Q: What does r²SCAN give for Ce₂AsO₂ in P6₃/mmc, no. 194?
A: The shear modulus is 57 GPa and the Young's modulus is 147 GPa.

Task: estimate the r²SCAN result for HgFeO₃ in R3̄c, no. 167.
Answer: density 9.31 g/cm³, energy above competing phases 108 meV/atom, cohesive energy 3.63 eV/atom and states at Fermi level 0.11 per eV per atom